| Crystal | Space group | Theory | Result |
|---|---|---|---|
| Pd2MnAl | P4/mmm | r2SCAN | field gradient Vzz (Pd) 2.45 ×10²¹ V/m²; field gradient's asymmetry (Pd) 0.00; quadrupole coupling size (Pd) 39.1 MHz; highest NQR line (Pd) 11.7 MHz; field gradient Vzz (Mn) -2.29 ×10²¹ V/m²; field gradient's asymmetry (Mn) 0.00 |
| Sc-Ru compound Sc$_{3}$Ru | Pnma | r2SCAN | field gradient Vzz (Ru) 7.50 ×10²¹ V/m²; field gradient's asymmetry (Ru) 0.36; quadrupole coupling size (Ru) 83.4 MHz; highest NQR line (Ru) 24.4 MHz |